Computed values

Q: What does r²SCAN+rVV10 give for C14H12CoF2O6 (space group P2_1/c, no. 14)?
A: The local magnetic moment on Co is 2.58 μ_B.